Simulation summary

According to PBE0@PBE, AgInTe2 in I-42d has a theoretical energy band gap of 1.5 eV. Experimentally, AgInTe2 (I-42d) has a band gap of 0.93 eV.

At the HSE06+D3(BJ) level, zinc-blende ZnSe in F-43m shows a theoretical energy band gap of 2.4 eV. Experiment gives it a band gap of 2.67 eV (300 K, direct).